Simulation summary

## YAgOSe in R-3m
LDA results
unit cell volume (hexagonal axes): 423.4 Å³
number of atoms in the cell: 24

## CsYHgSe₃ in Cmcm
r2SCAN results
unit cell volume (Z = 4): 766.2 Å³
volume per atom: 31.93 Å³

## BaZrN2 in P4/nmm
r2SCANh results
unit cell volume: 145.5 Å³
number of atoms in the cell: 8

## HfZrSe₂ in P6̄m2
r2SCAN results
cell volume V: 78.88 Å³
number of formula units Z: 1

## chalcopyrite-type CuPN₂
SG4 results
unit-cell volume: 150.7 Å³
number of atoms in the cell: 16

## AgSbTe in Pnma
r2SCAN results
unit cell volume (Z = 4): 400.2 Å³
volume per atom: 33.35 Å³

## RbCaIrH₆ in F4̄3m
HSE06 results
conventional cell volume: 464.6 Å³
number of atoms in the cell: 36
volume per atom: 12.90 Å³

## MgCoSn2V3(PO4)6 in P1
r2SCAN+U results
unit-cell volume: 470.6 Å³
number of formula units Z: 1

## Sr₃Sc₂O₆ in I4/mmm
HSE06 results
cell volume: 331.7 Å³
number of atoms in the cell: 22

## Ni₅Ge in C2/m
SevenNet-l3i5 (machine-learned potential) results
conventional cell volume: 134.7 Å³
number of formula units Z: 2

## fcc Fe
r2SCAN results
unit cell volume (4 atoms): 48.56 Å³

## Mg2Rh3In in P4/mmm
PBEsol results
unit-cell volume (6 atoms): 91.04 Å³

## ZrCuGe2 in P4/nmm
mBEEF results
unit-cell volume (Z = 2): 129.1 Å³

## Cs2GeF2Cl4 in I4/mmm
r2SCAN results
cell volume V (Z = 2): 512.0 Å³

## Ag₄SiGeS₆ in Cm
PBEsol results
conventional cell volume: 506.5 Å³
number of atoms in the cell: 24
volume per atom: 21.11 Å³

## Ta3Ge5As in C2
PBEsol results
unit cell volume: 286.0 Å³
number of formula units Z: 2

## Ni3Al in Fm-3m
LDA results
conventional cell volume (16 atoms): 170.0 Å³
volume per atom: 10.63 Å³

## Nb2N3 in P-4m2
r2SCAN results
volume of the unit cell: 51.40 Å³
number of formula units Z: 1

## Pb₂ZrHfO₆ in P4mm
MACE-MPA-0 (machine-learned potential) results
unit cell volume (10 atoms): 148.8 Å³
volume per atom: 14.88 Å³

## YZrAs in P4/nmm
r2SCAN results
unit cell volume (6 atoms): 134.6 Å³

## Hg₅S₂Se₂Te in Imm2
PET-OMat-S (machine-learned potential) results
unit cell volume (20 atoms): 607.9 Å³

## Ba₂Pt₃AgSn₄ in P4̄m2
PET-OMat-S (machine-learned potential) results
volume of the unit cell: 254.3 Å³
number of atoms in the cell: 10

## WMoS₂Se₂ in Cm
GFN1-xTB (tight binding) results
unit cell volume (24 atoms): 436.8 Å³
volume per atom: 18.20 Å³

## calcite-type TiBO₃
PET-OMat-S (machine-learned potential) results
unit cell volume (hexagonal axes, Z = 6): 288.9 Å³